Calculated properties

Formula; Space group; Case; Theory; Result
Lu2ZrO5; Cmcm; positive charge carriers (holes); r2SCAN + spin-orbit coupling; "thermoelectric power at 600 K and a carrier density of 1e+18 cm⁻³ 741 uV/K; thermoelectric power at 600 K and a carrier density of 1e+19 cm⁻³ 543 uV/K; thermoelectric power at 600 K and a carrier density of 1e+20 cm⁻³ 346 uV/K; thermoelectric power at 600 K and a carrier density of 1e+21 cm⁻³ 156 uV/K"
BaYNaTe3; Cmcm; on the lattice of BaYAgTe3; hybrid DFT (HSE06); calculated energy band gap 1.45 eV
La10Ge3Bi3; P-62m; -; DFT (r2SCAN); atomic volume 32.8 Å^3/atom
(100)-oriented Sr2Pt2Pd2P3 surface; I-4m2; 4.2 Å film; DFT (r2SCAN); "average nearest-neighbor distance ⟨d_NN⟩ 2.459 Å; z_max − z_min of the slab's atomic positions 2.784 Å; minimum atomic pair distance r_min 2.262 Å"
YCm4N5; I4/m; -; DFT (r2SCAN); "net magnetisation 27.99 μB per formula unit; saturation magnetisation μ_0M_s 2.08 T; spin polarization ratio at the Fermi level 63 %"
film of Li2S (111) on MnPS3 (001); -; -; r2SCAN+rVV10; "ideal work of separation (W_sep) 0.243 J/m²; minimum interfacial distance 2.73 Å; interface dipole potential step ΔV -0.0851 eV"
AuSn4Sb5; I4/mmm; -; r2SCAN+rVV10; calculated energy band gap 0.00 eV
monolayer ZrSSe stacked on monolayer PtTeS; -; -; r2SCAN+rVV10; "binding energy between the layers 14.7 meV/Å^2; vdW gap width 3.31 Å; potential step due to the interface dipole -0.0811 eV"
InAlB2P4; Pmm2; at 2.5 GPa; PET-OMat-S (machine-learned potential); lowest optical-branch frequency at the BZ center (negative for an imaginary mode) 80.01 cm-1
AuRhS2; R-3m; at 600 K; DFT (r2SCAN); "ω at 50% κ_ph accumulation (100 nm grains) 105 cm-1; ω at 90% κ_ph accumulation (100 nm grains) 195 cm-1"
LuBi2O4Br; P4/mmm; -; DFT (r2SCAN); "vibrational free energy F_vib at T = 50 K 46 meV atom⁻¹; vibrational free energy F_vib at T = 100 K 43 meV atom⁻¹; vibrational free energy F_vib at T = 200 K 26 meV atom⁻¹; vibrational free energy F_vib at T = 298 K 1 meV atom⁻¹; vibrational free energy F_vib at T = 600 K -116 meV atom⁻¹; vibrational free energy F_vib at T = 1000 K -330 meV atom⁻¹"
Fr2RbSbBr6; Fm-3m; -; r2SCAN+rVV10 shifted to the HSE06 gap; "RI (long-wavelength limit) 1.89; high-frequency dielectric constant 3.56; RI at 589 nm 1.97; Abbe value 14; lowest photon energy with direct absorption coefficient α_dir ≥ 1 μm⁻¹ 3.57 eV; calculated absorption onset energy minus bandgap 0.00 eV"